crystal, symmetry, case, method, remark, result
Ca3MoO6, No. 12, -, r²SCAN, -, elastic constant (C11) 232 GPa; elastic constant (C12) 51.1 GPa; elastic constant (C13) 89.2 GPa; elastic constant (C22) 213 GPa; elastic constant (C23) 106 GPa; elastic constant (C33) 230 GPa
Hf7SiO16, No. 2, -, r2SCAN shifted to the HSE06 gap, -, refractive index at long wavelengths 2.03; electronic permittivity 4.13; refractive index at 589 nm 2.06; birefringence at long wavelengths 0.061; birefringence at 589 nm 0.066; Abbe number 51
Sr2AgZn3Sn4, No. 115, -, r²SCAN, -, bulk modulus 54 GPa
BaLa4Mn5O15, C2/m, -, r2SCAN+U, -, states at the Fermi level 0.079 per eV per atom
CaNb2O6, C2/m, "(10-1) surface, ending in O over O and NbO, from the bulk band edges", HSE, -, surface electron affinity 3.06 eV
ZrTi2N4, No. 63, -, r²SCAN, -, colour CIELAB (L*) 67; colour CIELAB (a*) -1; colour CIELAB (b*) -7; colour CIELAB (C*) 7
AmV2(P2O7)2, No. 2, -, r2SCAN+U, -, calculated band gap 0.00 eV
CaGd3Cd12, No. 187, -, r²SCAN, -, magnetic moment 1.42 μB per atom
BaCaGe2, Pnma, -, r²SCAN, -, colour CIELAB (L*) 71; colour CIELAB (a*) -2; colour CIELAB (b*) -1; colour CIELAB (C*) 2
YV2Al4, No. 139, -, MACE-MPA-0 (machine-learned potential), -, elastic constant C44 66.34 GPa; Poisson's ratio (Hill average) 0.227; longitudinal speed of sound in a polycrystal 6.860 km/s; transverse speed of sound in a polycrystal 4.076 km/s; elastic Debye temperature 522.2 K
Cu2TiSe3, No. 12, Ti-site Nb, r2SCAN with HSE06 band edges, further charges may be stable, transition level above valence band (+1/0) 0.52 eV; transition level below conduction band (+1/0) 0.32 eV
Rb2TiCl6, No. 164, on the lattice of Cs2TiCl6, HSE, -, calculated smallest direct gap 3.501 eV